Task: estimate the DFT-HSE06 result for SnSiC2 (Cm, monoclinic).
Answer: unit cell volume 316.9 Å³ and number of formula units Z 6

Task: estimate the SevenNet-l3i5 (machine-learned potential) result for BaCu3O4 (Pm-3n, cubic).
Answer: unit cell volume 203.4 Å³ and number of formula units Z 2

Q: What does DFT (LDA) give for LiSbO2 (R-3m, rhombohedral)?
A: The unit cell volume (hexagonal axes, Z = 3) is 144.4 Å³.

Task: estimate the DFT (LDA) result for Ca3WO6 (C2/m, monoclinic).
Answer: unit cell volume 251.5 Å³ and number of formula units Z 2

Task: estimate the DFT-PBEsol result for TaAgAl (Imma, orthorhombic).
Answer: unit cell volume (12 atoms) 192.2 Å³

Task: estimate the DFT (LDA) result for RhP (P63/mmc, hexagonal).
Answer: unit cell volume (Z = 2) 56.10 Å³ and volume per atom 14.03 Å³

Task: estimate the DFT-r2SCAN result for V3Fe2Ga2 (R-3m, rhombohedral).
Answer: unit cell volume (hexagonal axes, Z = 3) 270.5 Å³

Task: estimate the DFT-PBEsol result for SrCaNi2O4 (I4/mmm) (remark: doubtful).
Answer: unit cell volume (16 atoms) 190.6 Å³

Q: What does DFT-r2SCAN give for Mg3NiGa3Ge2 (P-62m, hexagonal)?
A: The unit cell volume is 151.7 Å³ and the number of formula units Z is 1.

Task: estimate the rMS-RPBEl result for Mg3Y3Au2Ag (P-62m).
Answer: unit cell volume 209.0 Å³, number of atoms in the cell 9 and volume per atom 23.22 Å³

Q: What does TPSS give for Mo6GaSi (Pm-3, cubic)?
A: The unit cell volume is 118.9 Å³ and the number of formula units Z is 1.

Task: estimate the DFT-PBEsol result for B3AsSb2 (I-4m2, tetragonal).
Answer: unit cell volume 197.4 Å³ and number of formula units Z 2

Q: What does DFT-PBEsol give for Co3RuSi4 (R3)?
A: The unit cell volume (hexagonal axes, 24 atoms) is 269.6 Å³.

Q: What does PET-MAD-S 1.6 (machine-learned potential) give for La2Sb (I4/mmm, tetragonal)?
A: The unit cell volume (Z = 4) is 393.9 Å³.

Task: estimate the DFT-PBE result for CuPt-type InGaAs2.
Answer: unit cell volume (hexagonal axes) 320.5 Å³ and number of atoms in the cell 12

Task: estimate the DFT-r2SCAN result for MnRu4Pb3 (I4/mmm, tetragonal).
Answer: unit cell volume (Z = 2) 271.4 Å³

Task: estimate the HSE12s result for YGe2 (I41/amd, tetragonal).
Answer: unit cell volume (12 atoms) 259.3 Å³ and volume per atom 21.61 Å³

Q: What does DFT-PBEsol give for PdSe (P63/mmc, hexagonal)?
A: The unit cell volume is 71.42 Å³, the number of formula units Z is 2 and the volume per atom is 17.86 Å³.

Q: What does DFT-r2SCAN give for SrCu2As2 (P4/nmm, tetragonal)?
A: The unit cell volume (Z = 2) is 185.9 Å³ and the volume per atom is 18.59 Å³.

Task: estimate the DFT (LDA) result for InAl2P2Sb (I-4m2).
Answer: unit cell volume (Z = 2) 289.5 Å³ and volume per atom 24.13 Å³

Task: estimate the DFT-HSE06 result for HfRhPtGa (I-4m2, tetragonal).
Answer: unit cell volume 125.4 Å³ and number of atoms in the cell 8

Task: estimate the PET-MAD-S 1.6 (machine-learned potential) result for Sc4Bi3Te (Cmmm).
Answer: unit cell volume 430.2 Å³ and number of atoms in the cell 16

Q: What does DFT-PBEsol give for Ga2S3 (R-3c)?
A: The unit cell volume (hexagonal axes, 30 atoms) is 538.6 Å³.

Task: estimate the PET-MAD-S 1.6 (machine-learned potential) result for GaAs (P63/mmc, hexagonal).
Answer: unit cell volume (4 atoms) 76.74 Å³